DFT results

[MACE-MPA-0 (machine-learned potential)] Pb2SnSe2Te (I4/mmm): volume of the conventional unit cell (12 atoms) = 372.2 Å³
[DFT-r2SCAN] Ga6PAs3Sb2 (P-4m2): volume of the conventional unit cell = 290.8 Å³, number of formula units Z = 1
[HSE06+D3] SiTe2 (P21/c): volume of the conventional unit cell = 416.2 Å³, number of atoms in the cell = 12
[DFT-r2SCAN] Cr2GaB (P6_3/mmc): volume of the conventional unit cell = 89.95 Å³, number of formula units Z = 2, volume per atom = 11.24 Å³